Zn8Co4Hf in I4/mmm by r2SCAN+SOC → Co orbital moment for magnetization along the c axis 0.073 Bohr magnetons, μ_orb of Co (spins ∥ a) 0.072 Bohr magnetons
glassy ZrSiO4, B(i), mean of the individual site values by HSE06 (remark: this method missed its lab check; a learned potential made the glass; only 1 of 6 sites gave a value) → vertical charge transition level above the VBM, charge +3 to +2 5.06 eV, vertical (Franck–Condon) +3 → +2 transition level below the CBM 0.57 eV, vertical charge transition level above the VBM, charge +2 to +1 5.42 eV, vertical (Franck–Condon) +2 → +1 transition level below the CBM 0.23 eV
CoCuMnSn in Fm-3m, random alloy by r2SCAN → ⟨d_NN(Co–Mn)⟩ 2.62 Å, ⟨d_NN(Co–Sn)⟩ 2.63 Å, ⟨d_NN(Cu–Mn)⟩ 2.66 Å, ⟨d_NN(Cu–Sn)⟩ 2.65 Å
Ti5As3 in P63/mcm, double counting: fixed, bands: r2scan, kelvin: 600 by r2SCAN+DMFT at 600 K with a fixed double counting, paramagnetic → DMFT bandgap E_g in the PM phase 0.0 eV, m*/m_DFT from DMFT 1.30, DMFT electronic specific heat coefficient per formula unit 31.5 mJ/(mol K²), largest long-lived local moment along one axis in paramagnetic DMFT 0.27 Bohr magnetons, largest equal-time local moment ⟨m_z²⟩^(1/2) from dynamical mean-field theory (DMFT) 1.62 Bohr magnetons
MoZrN2 in Pnma by Boltzmann equation in r2SCAN+rVV10 → Wigner coherence term as a fraction of the total lattice thermal conductivity at room temperature (r2SCAN, Boltzmann transport) 1.50 %, mean fractional phonon linewidth at room temperature from r²SCAN Boltzmann transport calculations 0.73 %
Ag2NaPO4 in I-42m by r2SCAN shifted to the HSE06 gap → calculated onset energy in excess of the band gap E_g 1.67 eV, photon energy at which the direct absorption coefficient reaches 10 μm⁻¹ 5.19 eV, direct absorption coefficient at 589 nm 0.00 per μm, ideal PCE at 0.5 μm absorber thickness (direct transitions only) 0.7 %
Au2K2P2Se6 in C2/m by r2SCAN+SOC (remark: The undoped crystal's own electrons and holes change the coefficient by 10 μV/K or more up to 10¹⁸ per cm³ at 900 K, and the second set's often at heavier doping and lower temperature too. Those values hang on the gap, and on giving electrons and holes the same relaxation time. r2SCAN usually makes a gap too narrow. HSE06 gives these bands a gap of 1.74 eV) → S (undoped, 600 K) -531 μV K⁻¹, S (undoped, 900 K) -387 μV K⁻¹
AlMn2C in P63/mmc by r2SCAN+SOC → magnetocrystalline anisotropy constant -0.66 MJ/m³, MAE -0.093 meV per magnetic atom
NiAs-type ScTe by r2SCAN+rVV10 → rms atomic displacement of scandium per Cartesian direction at 298 K 0.098 Å, rms atomic displacement of tellurium per Cartesian direction at 298 K 0.086 Å
Ti3Nb3Ge4 in Amm2 by r2SCAN → C44 85.1 GPa, C55 107 GPa, C66 111 GPa
Cr(110) in contact with KMgF3(110) by r2SCAN+rVV10 (remark: this method failed a lab check: a work of adhesion's change between two substrates) → work of interfacial separation per unit area 0.94 J/m^2, interfacial work of adhesion (bounded above by 2γ of the metal) 0.94 J/m^2, equilibrium wetting angle θ_eq 135 °
Ba4B2ON4 in Cmce, Eu(Ba), Wyck. 8f, x/a = 0, y/b = 0.19, z/c = 0.31 by r2SCAN with HSE06 band edges (remark: further charges may be stable) → 300 K emission peak width (FWHM) for capture of a CBM electron by the +1 charge state 0.53 eV
MoNb2Hf in P4/mmm by PBEsol → elastic stiffness constant C13 122.2 GPa, elastic stiffness constant C33 233.2 GPa, elastic stiffness constant C44 39.86 GPa, isotropic Poisson ratio (VRH) 0.361, longitudinal wave velocity of the polycrystalline aggregate 4.719 km/s, isotropic aggregate V_S 2.203 km/s
Ga2PtPd5 in Pbam by r2SCAN → lightness (L*) 84, a* -2, b* (CIELAB color) 2, C* value in CIELAB color space 3
GdSO4F in Pnma by r2SCAN → rms atomic displacement of gadolinium per Cartesian direction at 298 K 0.073 Å, rms atomic displacement of sulfur per Cartesian direction at 298 K 0.079 Å, rms atomic displacement of oxygen per Cartesian direction at 298 K 0.116 Å, rms atomic displacement of fluorine per Cartesian direction at 298 K 0.136 Å
Fe2Pd7 in Fmmm, spins ferromagnetic by PBEsol → average DOS within approximately ±0.4 eV of the Fermi level 0.867 states/eV per atom, spin polarization around the Fermi energy -38.90 %, max. atomic spin moment m_s 3.158 Bohr magnetons
ordered IrGe0.5Si0.5 in Pmn21 by r2SCAN → V_zz at the Ge nucleus -8.35 ×10²¹ V/m², η_Q(Ge) 0.13, magnitude of the Ge quadrupole coupling constant 39.6 MHz, highest pure quadrupole resonance frequency of germanium 6.59 MHz, V_zz at the Si nucleus -2.92 ×10²¹ V/m², η_Q(Si) 0.33
AgRu3Fe3 in Cm by r2SCAN → heat of formation 0.09 eV/atom
InCoZrMg in F-43m, in the MgZrIrIn lattice by mTASK (remark: doubtful) → max. atomic spin moment m_s 1.595 Bohr magnetons
Ba2O2F2 in C2/m by r2SCAN shifted to the HSE06 gap → photon energy at which the direct absorption coefficient reaches 1 μm⁻¹ 4.99 eV, calculated onset energy in excess of the band gap E_g 0.10 eV, photon energy at which the direct absorption coefficient reaches 10 μm⁻¹ 6.51 eV, direct absorption coefficient at 589 nm 0.00 per μm, ideal PCE at 0.5 μm absorber thickness (direct transitions only) 0.0 %
(0001)-oriented Hf3MgAg2Se8 surface in R-3m by r2SCAN (remark: may be polar) → surface formation energy 0.53 J/m^2
RbInSe2O8 in R-3, T = 300 K by r2SCAN → third- to second-order force ratio F_3/F_2 in percent at classical thermal displacements 16
CsCl-type ZnZr, holes by HSE06+SOC → Seebeck coefficient (1e+18 cm⁻³ doping, 600 K) 34 μV K⁻¹, Seebeck coefficient (1e+19 cm⁻³ doping, 600 K) 34 μV K⁻¹, Seebeck coefficient (1e+20 cm⁻³ doping, 600 K) 40 μV K⁻¹, Seebeck coefficient (1e+21 cm⁻³ doping, 600 K) 54 μV K⁻¹
orthorhombic antiperovskite Ba3SiO by r2SCAN+rVV10 and r2SCAN → wavenumber of the most intense infrared band 131 cm^-1, intensity of the strongest IR band 838 km/mol, ΣI_IR 4185 km/mol, maximum polar LO phonon wavenumber 308 cm^-1
Au6Rb2SiGe in R3m by PBE0 → average volume per atom 24.3 Å³ per atom
Nb3Tl2Br9 in C2/m, T = 300 K by r2SCAN+rVV10 → third- to second-order force ratio F_3/F_2 in percent at classical thermal displacements 17, four-phonon percentage of the total scattering rate of heat-carrying phonons 13, percent of lattice heat conduction due to interband phonon tunneling 24
baddeleyite (ZrO2), Si(Zr)-Y(Zr) pair by PBE0 (remark: the host may rearrange around Si_Zr–Y_Zr(+1)) → (+1/0) level relative to the valence band maximum 0.94 eV
ordered Ge0.625Si0.375 in R3m by MACE-MPA-0 (machine-learned potential) → heat of formation 0.02 eV/atom
W2BaTeO9 in P21, N(O), Wyckoff site 2a, x = 0.21, y = 0.68, z = 0.06 by r2SCAN with HSE06 band edges → unpaired electron number in the q = +3 state 0.00, unpaired electron number in the q = +1 state 0.00, unpaired electron number in the q = 0 state 1, unpaired electron number in the q = -1 state 0.00
SbCl3F2 in I-4 by r2SCAN+rVV10 → bulk modulus K 11 GPa
Mg3Ni8In in R3m by r2SCAN+SOC → MAE 0.0001 meV per magnetic atom, μ₀M_spin 0.18 T
Mg3CdO4 in Pmn21, (100) surface, ending in O over 2 Mg, from the bulk band edges by HSE06 → E_vac − E_CBM 3.18 eV